DFT results

With r²SCAN with HSE06 band edges, we obtain for an yttrium-on-germanium antisite defect in pyrochlore Y2Ge2O7 (Fd-3m, #227) (remark: further charges may be stable) a (0/-1) acceptor level above the valence band of 1.28 eV and a (0/-1) acceptor level below the conduction band of 3.91 eV.
With DD-RSH-CAM, we obtain for substitutional niobium on the molybdenum site in rhombohedral MoTeO6 (R-3, #148) (remark: further charges may be stable) a (+3/-1) transition level above the valence band of 1.62 eV and a (+3/-1) transition level below the conduction band of 1.85 eV.
Calculations on La on Ba's site in Ba2CaBi2 (Cmc21) (site 4a at 0 0.04 0) with r²SCAN+rVV10 with HSE06 band edges yield a (+1/0) donor level above the valence band of 1.34 eV and a (+1/0) donor level below the conduction band of 0.02 eV.
With hybrid DFT (HSE06), we obtain for a native oxygen interstitial in alpha-MgSO4 a (+1/0) donor level above the valence band of 1.21 eV, a (+1/0) donor level below the conduction band of 6.57 eV, a (0/-2) transition level above the valence band of 4.34 eV and a (0/-2) transition level below the conduction band of 3.45 eV.
With hybrid DFT (HSE06), we obtain for a cadmium-on-phosphorus antisite defect in chalcopyrite CdSiP2 (remark: further charges may be stable) a (0/-1) acceptor level above the valence band of 1.52 eV and a (0/-1) acceptor level below the conduction band of 0.49 eV.
With r²SCAN with HSE06 band edges, we obtain for Sn on Si's site in β-Si3N4 (P63/m) a (0/-2) transition level above the valence band of 4.25 eV and a (0/-2) transition level below the conduction band of 1.52 eV.
With hybrid DFT (HSE06), we obtain for substitutional indium on the gallium site adjacent to a native gallium interstitial in wurtzite GaN (remark: the host may rearrange around In_Ga–Ga_i(-1)) a (+1/-1) transition level above the valence band of 3.18 eV and a (+1/-1) transition level below the conduction band of 0.02 eV.
With hybrid DFT (HSE06), we obtain for substitutional yttrium on the cadmium site in rhombohedral CdInPS (R3m, #160) a (+1/0) donor level above the valence band of 1.56 eV and a (+1/0) donor level below the conduction band of 0.01 eV.